Computed values

Boltzmann equation in the hybrid HSE06 predicts that La1 O1 P1 Zn1 (space group R-3m) (temperature: 300) has a κl,avg (HSE06, T = 300 K) of 8.5 W/m-K, a lattice thermal conductivity along the least conductive direction at 300 K (BTE, HSE06) of 5.85 W/m-K, a HSE06 Boltzmann-transport lattice thermal conductivity anisotropy (highest/lowest direction) at 300 K of 1.67, a mean frequency-normalised phonon linewidth at 300 K from HSE06 Boltzmann transport of 2.27 % and a relative coherence contribution to the lattice thermal conductivity at 300 K (BTE, HSE06) of 1.97 %. Boltzmann equation in the hybrid HSE06 predicts that ZnBeS2 (space group I-42d) (temperature: 300) has a κl,avg (HSE06, T = 300 K) of 21.2 W/m-K, a lattice thermal conductivity along the least conductive direction at 300 K (BTE, HSE06) of 20.92 W/m-K, a HSE06 Boltzmann-transport lattice thermal conductivity anisotropy (highest/lowest direction) at 300 K of 1.02, a mean frequency-normalised phonon linewidth at 300 K from HSE06 Boltzmann transport of 0.64 % and a relative coherence contribution to the lattice thermal conductivity at 300 K (BTE, HSE06) of 0.58 %.